DFT results

At the r2SCAN+rVV10 level, PdSb₂F₁₂ in P1̄, triclinic shows an energy above hull of 49 meV/atom, a cohesive energy of 3.61 eV/atom, a density of 4.68 g/cm³ and a formation energy with spin-orbit coupling of -2.231 eV/atom.
At the r2SCAN+rVV10 level, Fr₂GaCl₅ in I4mm, tetragonal shows an energy above hull of 36 meV/atom, a density of 4.15 g/cm³ and a formation energy with spin-orbit coupling of -1.899 eV/atom.
According to r2SCAN, Na₂Cu₃O₄ in C2/m, monoclinic has an energy above hull of 39 meV/atom, a cohesive energy of 3.83 eV/atom and a density of 5.08 g/cm³.
According to r2SCAN+rVV10, K₄AuOBr in Cmcm, orthorhombic has an energy above hull of 30 meV/atom, a cohesive energy of 2.83 eV/atom, a density of 3.48 g/cm³ and a formation energy with spin-orbit coupling of -1.116 eV/atom.
According to r2SCAN, SrEuTiO₄ in I4mm, tetragonal has an energy above hull of 0.0 meV/atom, a cohesive energy of 6.22 eV/atom and a density of 6.21 g/cm³.
According to r2SCAN+U, CaMoF₆ in C2/m, monoclinic has an energy above hull of 0.0 meV/atom and a density of 2.92 g/cm³.
According to r2SCAN+rVV10, La₃N₂Br₃ in Cmcm, orthorhombic has an energy above hull of 78 meV/atom, a cohesive energy of 5.39 eV/atom and a density of 5.80 g/cm³.
At the r2SCAN level, FrAgInF₆ in P1̄, triclinic shows an energy above hull of 16 meV/atom, a density of 5.51 g/cm³ and a formation energy with spin-orbit coupling of -2.377 eV/atom.
At the r2SCAN level, PbAs₂O₆ in P3̄1m, trigonal shows an energy above hull of 0.0 meV/atom, a cohesive energy of 4.24 eV/atom, a density of 6.57 g/cm³ and a formation energy with spin-orbit coupling of -1.351 eV/atom. In experiments on it, the density is 6.42 g/cm³ (288 K, specific gravity 15/15 C, crystalline salt).
According to r2SCAN, RaSi4O9 in P-6c2 has an energy above hull of 10 meV/atom, a cohesive energy of 6.35 eV/atom, a density of 4.57 g/cm³ and a formation energy with spin-orbit coupling of -3.082 eV/atom.
At the r2SCAN+U level, CuCoGaF₆ in P3̄1c, trigonal shows an energy above hull of 122 meV/atom and a density of 4.71 g/cm³.
At the r2SCAN level, ScSbO₄ in Cmmm, orthorhombic shows an energy above hull of 0.0 meV/atom, a cohesive energy of 5.54 eV/atom, a density of 5.38 g/cm³ and a formation energy with spin-orbit coupling of -2.547 eV/atom.